Calculated properties

crystal, space group, method, result
cubic Co8N, "Fm-3m, #225", DFT (PBEsol), unit cell volume (Z = 4) 356.5 Å³
rhombohedral Li3ZnSi, "R3m, #160", DFT (r2SCAN), "unit cell volume (hexagonal axes, Z = 3) 209.6 Å³; volume per atom 13.97 Å³"
GeSnO2, P4mm, DFT-LDA, unit cell volume 58.55 Å³; number of atoms in the cell 4
B19 TiAu, Pmma, DFT (PBEsol), unit cell volume 64.94 Å³; number of formula units Z 2
monoclinic Ca2FeNb2O8, "C2/c, #15", r²SCAN+U, unit cell volume 645.3 Å³; number of atoms in the cell 52; volume per atom 12.41 Å³
monoclinic Fr3P2, "C2/c, #15", r²SCAN+rVV10, unit cell volume (Z = 4) 794.4 Å³; volume per atom 39.72 Å³
monoclinic Hf3Zr2Ti2N7, "C2/m, #12", r²SCAN+SOC, unit cell volume (28 atoms) 313.7 Å³
In3Al2As4Sb, Imm2, DFT (r2SCAN), unit cell volume 546.9 Å³; number of formula units Z 2
hexagonal ZrHf2B6, "P6/mmm, #191", DFT (PBEsol), unit cell volume 88.65 Å³; number of formula units Z 1
orthorhombic La2PSe, "Pmmn, #59", r²SCAN+rVV10, unit cell volume (8 atoms) 222.9 Å³
monoclinic Cu2GeTe3, "Cm, #8", DFT (r2SCAN), unit cell volume 321.8 Å³; number of atoms in the cell 12; volume per atom 26.81 Å³
monoclinic BiAlS3, "Cm, #8", r²SCAN+rVV10, unit cell volume 478.4 Å³; number of formula units Z 4; volume per atom 23.92 Å³